First-principles data

FePtPd2 (P3m1), on the lattice of FeCoPd2 by v2-sregTM => magnetization M 0.9 μB/atom
LiCa2C3H (P4/mbm) by r2SCAN + spin-orbit coupling => undoped electrical conductivity over relaxation time at 900 K 0.00048 ×10¹⁸ per Ω m s
pyrochlore Bi2Ru2O7 (111) on a hexagonal BN (0001) substrate by r2SCAN+rVV10 => shortest nearest-neighbour distance across the interface 2.93 Å, dipole potential step across the interface 0.40 eV
Ga5N4Sb (R3m) by PET-MAD-S 1.6 (machine-learned potential) => lowest optical-branch frequency at the BZ center (negative for an imaginary mode) 37.89 cm-1
CuSeS (Pmn21) by r2SCAN+rVV10 => volumetric mass density 5.47 g/cc, crystal binding energy relative to isolated atoms 3.47 eV/atom, DOS(EF) 0.447 per eV per atom
TaNb2Ru5(100) (Pbam), 10.8 Å film by r2SCAN+SOC (remark: doubtful: it includes the strain energy of another functional's geometry) => specific surface energy 3.0 J/m²
Ba2MgPd4Ga3 (P-4m2) by r2SCAN (remark: metallic, and in good metals electrons carry most of the heat) => ratio of bulk to shear moduli (K/G) 3.54, longitudinal sound velocity 3.67 km/s, S-wave velocity VS 1.66 km/s, mean sound speed 1.87 km/s, characteristic Debye temperature Θ 200 K, minimum lattice thermal conductivity 0.50 W/(m·K)
AgMnSeF2 (P4/mmm) by r2SCAN => average QTAIM charge of Ag 0.48 e, average QTAIM charge of Mn 1.71 e, average QTAIM charge of Se -0.66 e, average QTAIM charge of F -0.77 e
Tl2S(0001) (P6_3/mmc) by r2SCAN+rVV10 => surface ionization potential (IP) 4.3 eV
Rb(N2)(N3) (Pmmn) by r2SCAN+rVV10 => b-axis hole effective mass 2.8 m_0, hole effective mass along the c axis 4.4 m_0, hole effective mass along the a axis 5.2 m_0
La2FeAl3 (P63/mmc) by r2SCAN => distance between the nearest iron and aluminum atoms 2.74 Å, distance between the nearest lanthanum and aluminum atoms 3.28 Å
Zr4N (Cmce) by r2SCAN => lattice vibrational free energy at 50 K 42 meV/atom, lattice vibrational free energy at 100 K 39 meV/atom, lattice vibrational free energy at 200 K 24 meV/atom, lattice vibrational free energy at 298 K -1 meV/atom, lattice vibrational free energy at 600 K -117 meV/atom, lattice vibrational free energy at 1000 K -331 meV/atom
Ni4ZnCuAl2 (Cmmm) by PBEsol => lowest optical-branch frequency at the BZ center (negative for an imaginary mode) 88.31 cm-1
Ga3Al2Sb5 (I-4m2) by HSE06 => calculated band gap 1.1 eV; vs lab value: Al0.4Ga0.6Sb (alloy, F-43m): band gap 1.16 eV (300 K, cast ingot, p-type 8.6e17 to 2.8e18 cm-3, optical)
Au8In2Ga (Immm) by r2SCAN => n(Au 5d) per atom summed over filled states 9.7, occupied Au 5d band centre relative to EF -4.76 eV, n(In 5s) per atom summed over filled states 1.3, occupied In 5s band centre relative to EF -6.36 eV, n(In 5p) per atom summed over filled states 2.4, occupied In 5p band centre relative to EF -4.03 eV
epsilon-MoO3, -0.75% uniaxial strain along [001] by HISS+SOC => calculated band gap 3.9 eV; vs lab value: unstrained MoO3 (Pnma): band gap 2.9 eV (crystalline)
Sr2Pt4Ge3Si (P-4m2) by r2SCAN => spectral width of the hyperbolic regime 0.00 eV, average interband dielectric loss factor ε″ over the 800–2500 nm band 35
LiTl2SrI5 (Cmc2_1) by r2SCAN+rVV10 => zz component of the Li electric-field-gradient tensor in its principal axis system 0.068 ×10²¹ V/m², quadrupole asymmetry parameter for lithium 0.30, Li quadrupolar coupling constant CQ (absolute value) 0.066 MHz, highest zero-field quadrupole resonance frequency of the Li nuclei 0.033 MHz, zz component of the Sr electric-field-gradient tensor in its principal axis system 1.16 ×10²¹ V/m², quadrupole asymmetry parameter for strontium 0.88
fluorite-type GdH2 by r2SCAN => maximum magnetic moment on an individual atom 6.93 Bohr magnetons, net magnetization 0.00 T, absolute DOS spin polarization at EF 0.00 %, E(lowest non-FM order) − E(FM) -17 meV per magnetic atom
CuZn6Ga2 (Immm) by r2SCAN => ε2^inter(0.5 eV) 98, ε2^inter(0.75 eV) 50, ε2^inter(1 eV) 32, ε2^inter(1.25 eV) 20, ε2^inter(1.5 eV) 13, ε2^inter(2 eV) 13
Y4Mg7Si6 (C2/m) by r2SCAN => resistivity × MFP, worst axis 56.0 ×10⁻¹⁶ Ω m²
Mo3Fe8Ir (P3m1) by r2SCAN => magnetization M 1.7 μB/atom
Pd3B (Pnma), neutral Pd vacancy, site 8d at 0.18 0.07 0.68, Pd-rich by r2SCAN => formation energy without structural relaxation 1.78 eV, change in net magnetisation 0.0 Bohr magnetons
Tl2SnTe5 (I4/mcm) by HSE06 => calculated band gap 0.3 eV; vs lab value: Tl2SnTe5 (phase not stated): band gap 0.25 eV (Seebeck curve shape)